Simulation summary

## Pt3Si (C2/m), at 600 K
r2SCAN meta-GGA results
median mean free path Λ of thermal energy carriers: 4.1 nm
thermal-conductivity-weighted median phonon group velocity: 1.6 km/s
median lifetime of heat-carrying phonons: 2.5 ps

## copper scandium aluminum oxide (Cu2ScAlO4) (P-3m1), for T = 300 K
r2SCAN meta-GGA results
median mean free path Λ of thermal energy carriers: 48 nm
thermal-conductivity-weighted median phonon group velocity: 4.1 km/s
median lifetime of heat-carrying phonons: 11 ps

## Cl1 H2 O2 Tm1 (P21/m), for T = 300 K
r2SCAN+rVV10 results
median mean free path Λ of thermal energy carriers: 27 nm
thermal-conductivity-weighted median phonon group velocity: 2.3 km/s
median lifetime of heat-carrying phonons: 10 ps

## manganese gold oxide (MnAuO3) (P21/m), for T = 600 K
r2SCAN+U results
median mean free path Λ of thermal energy carriers: 31 nm
thermal-conductivity-weighted median phonon group velocity: 2.8 km/s
median lifetime of heat-carrying phonons: 11 ps

## Hf1 O7 Si2 V1 (C2), for T = 300 K
r2SCAN+U results
median mean free path Λ of thermal energy carriers: 59 nm
thermal-conductivity-weighted median phonon group velocity: 3.4 km/s
median lifetime of heat-carrying phonons: 15 ps

## copper scandium sulfide (CuScS2) (P3m1), for T = 600 K
r2SCAN meta-GGA results
median mean free path Λ of thermal energy carriers: 28 nm
thermal-conductivity-weighted median phonon group velocity: 2.9 km/s
median lifetime of heat-carrying phonons: 8.2 ps

## MAX-phase Ti2GaN, for T = 600 K
r2SCAN meta-GGA results
median mean free path Λ of thermal energy carriers: 15 nm
thermal-conductivity-weighted median phonon group velocity: 3.6 km/s
median lifetime of heat-carrying phonons: 4.4 ps

## CaSeO4 (I41/a), at 600 K
r2SCAN meta-GGA results
median mean free path Λ of thermal energy carriers: 5.3 nm
thermal-conductivity-weighted median phonon group velocity: 3.0 km/s
median lifetime of heat-carrying phonons: 1.7 ps

## zirconium nickel oxide (Zr3NiO) (Cmcm), for T = 600 K
r2SCAN meta-GGA results
median mean free path Λ of thermal energy carriers: 18 nm
thermal-conductivity-weighted median phonon group velocity: 2.9 km/s
median lifetime of heat-carrying phonons: 5.4 ps

## cesium manganese phosphide (CsMnP) (P4/nmm), for T = 600 K
r2SCAN+rVV10 results
median mean free path Λ of thermal energy carriers: 16 nm
thermal-conductivity-weighted median phonon group velocity: 1.7 km/s
median lifetime of heat-carrying phonons: 7.9 ps

## As2 La1 O2 Y1 Zn2 (P4mm), for T = 300 K
r2SCAN meta-GGA results
median mean free path Λ of thermal energy carriers: 17 nm
thermal-conductivity-weighted median phonon group velocity: 2.3 km/s
median lifetime of heat-carrying phonons: 7.9 ps

## As1 Mn1 O6 Zn1 (P-31c), for T = 300 K
r2SCAN+U results
median mean free path Λ of thermal energy carriers: 19 nm
thermal-conductivity-weighted median phonon group velocity: 3.3 km/s
median lifetime of heat-carrying phonons: 5.0 ps

## Ca6S5 (C2/m), at 600 K
r2SCAN+rVV10 results
median mean free path Λ of thermal energy carriers: 22 nm
thermal-conductivity-weighted median phonon group velocity: 3.2 km/s
median lifetime of heat-carrying phonons: 6.5 ps

## Ba4OBr6 (P63mc), at 300 K
r2SCAN+rVV10 results
median mean free path Λ of thermal energy carriers: 16 nm
thermal-conductivity-weighted median phonon group velocity: 1.4 km/s
median lifetime of heat-carrying phonons: 9.9 ps

## BiTeI (bismuth telluride iodide) (P3m1), for T = 300 K
r2SCAN+rVV10 results
median mean free path Λ of thermal energy carriers: 22 nm
thermal-conductivity-weighted median phonon group velocity: 1.2 km/s
median lifetime of heat-carrying phonons: 16 ps

## Co1 Cr2 S3 Se1 (Imm2), for T = 300 K
r2SCAN meta-GGA results
median mean free path Λ of thermal energy carriers: 170 nm
thermal-conductivity-weighted median phonon group velocity: 3.1 km/s
median lifetime of heat-carrying phonons: 46 ps